Simulation summary

* Ag2CdGeS4 (No. 7): r2SCAN meta-GGA volume of the conventional unit cell 369.0 Å³, number of formula units Z 2
* Mn2Fe4Ni (R-3m): DFT (PBEsol) volume of the conventional unit cell (hexagonal axes, 21 atoms) 211.4 Å³, volume per atom 10.07 Å³
* IBrCl2 (No. 2): r2SCAN+D4 volume of the conventional unit cell 255.6 Å³, number of atoms in the cell 8
* Mg2ZnF6 (No. 65): r2SCAN meta-GGA volume of the conventional unit cell 399.6 Å³, number of atoms in the cell 36, volume per atom 11.10 Å³
* PF3 (No. 40): SCAN+rVV10 (remark: doubtful: the pseudopotential, basis or grid may have caused an error) volume of the conventional unit cell 251.5 Å³, number of atoms in the cell 16
* Mg2Zn7V6O24 (No. 82): HSE06 hybrid DFT volume of the conventional unit cell 900.1 Å³, number of atoms in the cell 78
* Rb2UOCl5 (No. 107): r2SCAN+U volume of the conventional unit cell (18 atoms) 544.9 Å³
* Ba2CaB2O6 (No. 166): MACE-MPA-0+D3(BJ) (machine-learned potential) volume of the conventional unit cell (hexagonal axes) 463.9 Å³, number of formula units Z 3
* Zr3AlC (No. 221): r2SCAN+rVV10 volume of the conventional unit cell 91.70 Å³, number of atoms in the cell 5
* RaHfN2 (No. 33): r2SCANh volume of the conventional unit cell 329.9 Å³, number of formula units Z 4
* Ga5N2PAs2 (No. 160): DFT-LDA volume of the conventional unit cell (hexagonal axes, 30 atoms) 511.2 Å³
* Sc3TiAl2O9 (P4/mmm): SevenNet-l3i5 (machine-learned potential) volume of the conventional unit cell (Z = 1) 156.0 Å³, volume per atom 10.40 Å³
* LaAu2Ga2 (No. 139): r2SCAN meta-GGA volume of the conventional unit cell 208.8 Å³, number of formula units Z 2, volume per atom 20.88 Å³
* Ti3Sn (Cmcm): r2SCAN meta-GGA volume of the conventional unit cell (Z = 4) 288.3 Å³
* ZrAl2Ga (No. 139): OFR2 volume of the conventional unit cell (8 atoms) 137.6 Å³
* Cu2InSb (No. 51): MACE-MPA-0 (machine-learned potential) volume of the conventional unit cell (Z = 2) 155.5 Å³